Computed values

| formula | symmetry | method | result |
|---|---|---|---|
| V3BiPb3O12 | Cc | PBEsol | unit cell volume (76 atoms) 1240 Å³; volume per atom 16.31 Å³ |
| Mn3InZn2O8 | R-3m | PBE+U | volume of the conventional unit cell (hexagonal axes, Z = 3) 491.8 Å³ |
| C4H8N10O8 | P-1 | r2SCAN+rVV10 | cell volume 279.2 Å³; number of formula units Z 1 |
| stannite SnCu2BeSe4 | I-42m | r²SCAN | unit cell volume (16 atoms) 344.1 Å³ |
| PrKSe2 | R-3m | r2SCAN+rVV10 | unit cell volume (hexagonal axes) 372.4 Å³; number of formula units Z 3 |
| AlPdAg5 | P1 | SevenNet-0 (machine-learned potential) | unit cell volume 119.9 Å³; number of atoms in the cell 7 |
| wurtzite InSb | P63mc | r2SCAN+rVV10 | volume of the conventional unit cell (4 atoms) 139.0 Å³ |
| gold | Im-3m | r²SCAN | unit cell volume (2 atoms) 35.33 Å³ |
| GaAu6Mg5 | Immm | r²SCAN | unit cell volume 415.9 Å³; number of atoms in the cell 24; volume per atom 17.33 Å³ |
| Co3PtSiS2 | R-3m | PBEsol | volume of the unit cell (hexagonal axes, Z = 3) 274.1 Å³; volume per atom 13.05 Å³ |
| Cu4AgLa | F-43m | PBEsol | cell volume 371.2 Å³; number of atoms in the cell 24 |
| ordered In0.6Ga0.4As0.6Sb0.4 | Imm2 | PBEsol | volume of the unit cell (20 atoms) 567.0 Å³; volume per atom 28.35 Å³ |
| AlMn2Cr2 | R-3m | r²SCAN | conventional cell volume (hexagonal axes, Z = 3) 212.0 Å³ |
| N-melilite (Y2Si3O3N4) | - | PBEsol | cell volume (24 atoms) 280.3 Å³ |
| Cu2PtCo | Pmmm | PBEsol | unit cell volume 48.91 Å³; number of formula units Z 1 |
| TiSn4S4Se6 | P3m1 | rVV10 | conventional cell volume 373.5 Å³; number of atoms in the cell 15 |
| NbW3Se2Te6 | Pm | PBE+D3(BJ) | conventional cell volume (12 atoms) 283.2 Å³ |
| V3SnO8 | P1 | r2SCAN+U | unit cell volume 123.7 Å³; number of atoms in the cell 12 |
| Cs3PtH | Pm-3m | r2SCAN+rVV10 | cell volume V (5 atoms) 169.7 Å³ |
| SrLaAuSi3 | Amm2 | r²SCAN | unit-cell volume 553.6 Å³; number of atoms in the cell 24 |
| HgCuAg2Cl6 | P1 | r2SCAN+rVV10 | volume of the unit cell 228.8 Å³; number of atoms in the cell 10; volume per atom 22.88 Å³ |
| niobium monoarsenide | P-6m2 | r²SCAN | volume of the conventional unit cell 35.19 Å³; number of atoms in the cell 2; volume per atom 17.59 Å³ |
| BiScO3 | P4mm | PBEsol | unit cell volume 70.69 Å³; number of formula units Z 1; volume per atom 14.14 Å³ |
| Y2HfInN | P4/mmm | PBEsol | unit cell volume 100.4 Å³; number of atoms in the cell 5 |